Simulation summary

Mn₃Si₂Te₆ (manganese silicon telluride) [P3̄1c, trigonal] by r2SCAN+rVV10 → rms vibrational amplitude of manganese in the c direction at 298 K 0.133 angstrom, root-mean-square displacement of manganese perpendicular to the c axis at 298 K 0.126 angstrom, rms vibrational amplitude of silicon in the c direction at 298 K 0.108 angstrom, root-mean-square displacement of silicon perpendicular to the c axis at 298 K 0.094 angstrom, rms vibrational amplitude of tellurium in the c direction at 298 K 0.118 angstrom, root-mean-square displacement of tellurium perpendicular to the c axis at 298 K 0.100 angstrom
Cs₂TlYbF₆ [Fm3̄m, cubic] by r²SCAN → E_f -3.23 eV/atom
Gd₂MgCoO₆ [R3̄, rhombohedral] by r2SCAN+U → site-averaged Gd spin moment (incl. induced contributions) 7 μB, site-averaged Co spin moment (incl. induced contributions) 1 μB
RbGd(NH₂)₄ [C2/c, monoclinic] by r²SCAN (remark: has imaginary modes) → phonon ω_min (imaginary modes negative) -107 1/cm, maximum phonon wavenumber 3498 1/cm
Li2AgSb [F-43m] by r²SCAN → average longitudinal optical (LO) phonon energy 27 meV
La₂CuGa₇ [P4mm, tetragonal] by r²SCAN → C11 119 GPa, C12 46.7 GPa, C13 65.6 GPa, C33 125 GPa, C44 55.1 GPa, C66 48.1 GPa
Hf₄Ti₄C₅ [R3m, rhombohedral], Ti-site Mo (Mo_Ti) (3-fold site), 25% Mo by HSE06 → electronic DOS in a window of about ±0.4 eV centered on the Fermi energy 0.237 states/eV per atom
InGaAl₂N₃As [Pm, monoclinic] by r²SCAN → electronic DOS in a window of about ±0.4 eV centered on the Fermi energy 0.083 states/eV per atom, highest Gamma-point phonon wavenumber of the calculated cell 603.2 1/cm, enthalpy of mixing ΔH_mix from the Pm end members Ga₂Al₂N₃As and In₂Al₂N₃As 57.57 meV/atom
SrMg₃₀NiO₃₂ [P4/mmm, tetragonal] by r2SCAN+U → magnitude of CQ(Ni) 6.56 MHz, Ni NQR frequency ν_NQR (highest line) 3.28 MHz
RbZn₄AsP₂ [P4/mmm, tetragonal] by r²SCAN → energy above the convex hull 12 meV/atom, cohesive energy (E_coh) 2.43 eV/atom, mass density 4.72 g/cm^3
Sn₅SSe₅Te₄ [P3m1, trigonal] by HSE06+D3(BJ) → electronic DOS in a window of about ±0.4 eV centered on the Fermi energy 0.150 states/eV per atom
Li4PdSbO6 [C2] by r2SCAN shifted to the HSE06 gap → computed absorption edge offset above Eg 0.11 eV, direct absorption onset at α = 10 μm⁻¹ 2.71 eV, optical absorption coefficient for vertical transitions at a wavelength of 589 nm 0.00 per μm, theoretical maximum power conversion efficiency of a 0.5 μm thick solar cell from direct absorption 10.1 %
Sr3Co4Si4 [I-43m] by r²SCAN (remark: The state that began with all its spins parallel has lost its moments, and lies 9.1 meV per spin above this order in r2SCAN, which is far less than parallel spins do in the model. So its spins don't follow the model, and none of these values can be relied on) → T_MFA 333 K, θCW -181 K, bandwidth of spin-wave excitations 234 meV
LaCu2InO4 [P-3m1], -3% biaxial strain in the (0001) plane by GGA-PBEsol → strain energy per atom 13.79 meV/atom, average in-plane stress (tensile positive) -4.755 GPa
SrMnF₄ [I4/mcm, tetragonal] by r2SCAN+U → E_f -3.56 eV/atom
C₁₈H₂₆N₄O₁₂Zn [P1̄, triclinic] by HSE06 → computed band gap Eg 4.46 eV
Zr₄FeCo₃ [I4/mmm, tetragonal] by r²SCAN → Zr magnetic moment -0.31 μB, Fe magnetic moment 1.55 μB
Lu₂Ni₂Ga [Immm, orthorhombic] by SevenNet-l3i5 (machine-learned potential) → frequency of the lowest Γ-point optical mode (negative values denote imaginary frequencies) 89.37 1/cm
Li3Zn2SbO6 [C2/m] by r2SCAN+rVV10 → V/N 9.5 A^3/atom
ordered CdTe₀.₇₅Se₀.₂₅ [Pmm2, orthorhombic] by r2SCAN+rVV10 → number of 4d electrons per cadmium atom in filled states 10, Cd 4d-band center vs. VBM (occupied states) -8.29 eV, number of 5s electrons per tellurium atom in filled states 1.9, Te 5s-band center vs. VBM (occupied states) -10.76 eV, number of 5p electrons per tellurium atom in filled states 5.1, Te 5p-band center vs. VBM (occupied states) -1.96 eV
Na₈SnSb₄ [Fd3̄m, cubic], neutral Sb vacancy (V_Sb), Sb-rich by r2SCAN+rVV10 → unrelaxed defect formation energy 1.92 eV
Al₄BAs₃Bi₂ [R3m, rhombohedral] by HSE06 (remark: doubtful: it includes the strain energy of another functional's geometry) → E_f -0.01 eV/atom
BaAg4O3 [I-4] by r²SCAN → mass density 6.47 g/cm^3, E_hull (compound itself excluded from the hull) 72 meV/atom, cohesive energy (E_coh) 3.56 eV/atom
Ag2In2TeSe3 [C2], Ag vacancy by HSE06 → acceptor ionization energy (-1/0) 0.05 eV, (-1/0) level's depth below the conduction band minimum 0.88 eV